Task: estimate the PBEsol result for tetragonal Sb2 Sr1 Zn1 (space group P4/nmm).
Answer: conventional cell volume (8 atoms) 213.1 Å³ and volume per atom 26.64 Å³

Task: estimate the r2SCAN result for cubic Re2 Ta1 V1 (space group Fm-3m).
Answer: unit cell volume (16 atoms) 241.0 Å³